Compound	Space group	Method	Result
Sc$_6$SnP$_2$Se$_3$	C2/m, #12	r2SCAN	convex hull distance ΔE$_{hull}$ 55 meV per atom; cohesion energy 5.10 eV per atom; N(E$_F$) 0.38 per eV per atom; bare Sommerfeld coefficient 10.8 mJ/(mol K²); ρ 4.58 g/cm^3; DFT+SOC formation energy -1.616 eV per atom
Nb3Ni	Pm-3n	PBEsol+DMFT	Sommerfeld coefficient γ 11.636 mJ/(mol K²)
MgNiIrZn	F-43m, #216	r2SCAN	convex hull distance ΔE$_{hull}$ 82 meV per atom; cohesion energy 3.99 eV per atom; N(E$_F$) 0.38 per eV per atom; bare Sommerfeld coefficient 3.56 mJ/(mol K²); ρ 10.61 g/cm^3; DFT+SOC formation energy -0.233 eV per atom
Co$_5$Ir	Amm2, #38	r2SCAN	cohesion energy 5.09 eV per atom; N(E$_F$) 0.80 per eV per atom; bare Sommerfeld coefficient 11.34 mJ/(mol K²); ρ 11.78 g/cm^3; DFT+SOC formation energy 0.033 eV per atom
La$_2$Rh$_3$PdSb$_4$	P-4m2, #115	r2SCAN	convex hull distance ΔE$_{hull}$ 11 meV per atom; cohesion energy 4.80 eV per atom; N(E$_F$) 0.58 per eV per atom; bare Sommerfeld coefficient 13.7 mJ/(mol K²); ρ 8.89 g/cm^3; DFT+SOC formation energy -0.950 eV per atom
ScNi$_6$P$_4$	P-6m2, #187	r2SCAN	convex hull distance ΔE$_{hull}$ 57 meV per atom; cohesion energy 4.85 eV per atom; N(E$_F$) 0.38 per eV per atom; bare Sommerfeld coefficient 9.9 mJ/(mol K²); ρ 6.66 g/cm^3
HfTiTe4	P2/m	PBEsol+DMFT	Sommerfeld coefficient γ 5.460 mJ/(mol K²)
CaMgCdSb2	Cm	PET-OMAD-S (machine-learned potential)	directionally averaged linear coefficient of thermal expansion (CTE) at 300 K 15.12 10⁻⁶/K; mode-averaged Grüneisen parameter at T = 300 K 1.317; Cp (300 K) 122.30 J/(mol K); S(298.15 K) 205.25 J/(mol K)